First-principles data

| Formula | Symmetry | Theory | Remark | Energy of mixing from AuGaTe2 and AuGaSe2 in the I-42d structure [meV/atom] |
|---|---|---|---|---|
| Au2Ga2TeSe3 | C2, no. 5 | HSE06 hybrid DFT | doubtful: the cell and its end members may not have kept one structure | 3.249 |